Calculated properties

[the RPA on a second structure type (on r2SCAN's orbitals)] wurtzite BP: RPA relative energy of the rock-salt structure = 1216 meV atom⁻¹
[the RPA on a second structure type (on r2SCAN's orbitals)] hexagonal YN (P6_3/mmc): RPA relative energy of the rock-salt structure = -132 meV atom⁻¹